First-principles data

Compound, Symmetry, Case, Theory, Remark, Result
tetragonal Ga3NiSr2Ge4, P-4m2, -, r2SCAN, -, 4s orbital population per Ge atom (occupied states) 1.4; centroid of the occupied Ge 4s PDOS (E_F = 0) -8.71 eV; 4p orbital population per Ge atom (occupied states) 3.0; centroid of the occupied Ge 4p PDOS (E_F = 0) -3.50 eV
monoclinic Mn2MgS4, P2/m, -, r2SCAN, -, 3d orbital population per Mn atom (occupied states) 5.3; band center ε_3d − E_VBM of occupied Mn states -2.90 eV; 3p orbital population per S atom (occupied states) 4.9; band center ε_3p − E_VBM of occupied S states -2.59 eV
MnRh2Al, Fm-3m, "(110) surface, 4.2 Å film", HISS, doubtful: it includes the strain energy of another functional's geometry, γ_surf 2.08 J/m²
BeCdGeO4, I-4, -, DD-RSH-CAM, -, theoretical minimum direct band gap 6.109 eV
MgTi2O5, C2/c, -, r2SCAN, -, "RMS atomic displacement (Mg, a axis, 298 K) 0.080 Å; root mean square displacement (RMSD) of Mg along the crystallographic b axis at 298 K 0.065 Å; u_rms,∥c(Mg, 298 K) 0.076 Å; RMS atomic displacement (Ti, a axis, 298 K) 0.062 Å; root mean square displacement (RMSD) of Ti along the crystallographic b axis at 298 K 0.066 Å; u_rms,∥c(Ti, 298 K) 0.067 Å"
rhombohedral Cd2BaLi2Ge2, R-3m, -, r2SCAN, -, 5p orbital population per Ba atom (occupied states) 6.0; centroid of the occupied Ba 5p PDOS (E_F = 0) -13.72 eV; 4d orbital population per Cd atom (occupied states) 10; centroid of the occupied Cd 4d PDOS (E_F = 0) -9.12 eV; 4s orbital population per Ge atom (occupied states) 1.7; centroid of the occupied Ge 4s PDOS (E_F = 0) -8.07 eV
half-Heusler SnAuMg, -, -, r2SCAN, -, EPC constant λ 0.31; relative contribution of the three lowest phonon branches to λ 41 %; superconducting T_c 0.00 K; T_c^aniso 0.00 K; phonon-enhanced Sommerfeld coefficient 3.1 mJ/(K² mol of formula units); sum of the spin-up and spin-down DOS at the Fermi energy 0.33 per eV per atom
cubic MnTi, Pm-3m, -, r2SCAN, -, crystallographic density D_x 6.13 g/cm3; E_hull (compound itself excluded from the hull) -14 meV atom⁻¹; crystal binding energy relative to isolated atoms 4.07 eV/atom; density of states at the Fermi energy 0.90 per eV per atom
HfMoTi2N4, Pmm2, -, optB86b-vdW, -, formation energy per atom -1.54 eV/atom
triclinic InHg2CuTeS3, P1, -, r2SCAN, -, formation energy per atom -0.39 eV/atom
rhombohedral Np3CeNa4S8, R-3m, -, r2SCAN, -, m_e* (∥ ab) 0.48 m₀; effective electron mass in the c direction 0.80 m₀
monoclinic IrSr2Rb2O6, C2/m, -, r2SCAN, -, energy offset ΔE to the next same-spin valence band 0.00 eV